{"formula": "Sn₃Th₅", "sg": "No. 193", "xc": "r²SCAN+rVV10", "bulk modulus [GPa]": 78}
{"formula": "AgAuIn4", "sg": "P-3m1", "case": "2 + 2 superlattice", "xc": "PET-OMAD-S (machine-learned potential)", "bulk modulus [GPa]": 57}
{"formula": "KO₂Sm", "sg": "No. 166", "xc": "r²SCAN", "bulk modulus [GPa]": 83}
{"formula": "eta-Al₂NiOTi₃", "xc": "r²SCAN", "bulk modulus [GPa]": 170}